First-principles data

crystal	space group	method	result
bassanite (Ca$_2$(SO$_4$)$_2$·H$_2$O)	C2	r2SCAN	conventional cell volume 1051 Å³; number of atoms in the cell 90
MoLaKO₄	No. 107	PBE	conventional cell volume 200.9 Å³; number of atoms in the cell 14; volume per atom 14.35 Å³
Ba$_3$GeO	Pm-3m	PBEsol	conventional cell volume (Z = 1) 151.8 Å³
AlIn$_2$NAs$_2$	P3m1	HSE06	conventional cell volume 130.6 Å³; number of formula units Z 1